{"formula": "monoclinic ordered Si₁.₅Ge₀.₅C", "sg": "Cm, #8", "xc": "r2SCAN", "conventional cell volume (24 atoms) [Å³]": 317.6}
{"formula": "triclinic CoTlCl₄", "sg": "P1̄, #2", "xc": "r2SCAN+U+rVV10", "conventional cell volume [Å³]": 333.1, "number of formula units Z": 2}